Computed values

* AgIn4LaMg (#123): hybrid DFT (HSE06) unit cell volume 178.7 Å³, number of atoms in the cell 7, volume per atom 25.53 Å³
* Hg4MgSSe4 (#160): DFT-PBEsol volume of the unit cell (hexagonal axes) 827.2 Å³, number of atoms in the cell 30, volume per atom 27.57 Å³
* GeRuSc (#62): DFT (r2SCAN) unit cell volume (Z = 4) 200.9 Å³
* GeLi2O3 (#36): PET-MAD-S 1.6 (machine-learned potential) unit cell volume 252.8 Å³, number of atoms in the cell 24